- ZrPd6Sb [P4/mmm]: r2SCAN real permittivity ε′ at 633 nm 8.4, ε_2 at 633 nm 27
- orthorhombic Sr₂Ru₂Rh₃B₄ [#69]: r2SCAN real permittivity ε′ at 633 nm -0.69, ε_2 at 633 nm 14
- orthorhombic ordered ScAs₀.₇₅P₀.₂₅ [#65]: r2SCAN real permittivity ε′ at 633 nm 8.4, ε_2 at 633 nm 14
- tetragonal Y₅AgGa₂ [#140]: r2SCAN real permittivity ε′ at 633 nm -8.3, ε_2 at 633 nm 11
- orthorhombic Ba₂Pd₃Zn [#25]: r2SCAN real permittivity ε′ at 633 nm 3.3, ε_2 at 633 nm 13
- monoclinic Y₃Pt₄Zn₂ [#12]: r2SCAN real permittivity ε′ at 633 nm -2.5, ε_2 at 633 nm 16
- orthorhombic Y₂PtCuAl₄ [#38]: r2SCAN real permittivity ε′ at 633 nm -0.11, ε_2 at 633 nm 24
- orthorhombic NiPd₂Te₂ [#72]: r2SCAN real permittivity ε′ at 633 nm -4.8, ε_2 at 633 nm 18
- cubic Rb [#225]: r2SCAN real permittivity ε′ at 633 nm -2.4, ε_2 at 633 nm 0.40
- tetragonal Sc₃HfIr₄ [#139]: r2SCAN real permittivity ε′ at 633 nm -5.1, ε_2 at 633 nm 13
- orthorhombic ScNbB₄ [#71]: r2SCAN real permittivity ε′ at 633 nm -1.1, ε_2 at 633 nm 20
- Ru4Zn3 [I4/mmm]: r2SCAN real permittivity ε′ at 633 nm 12, ε_2 at 633 nm 41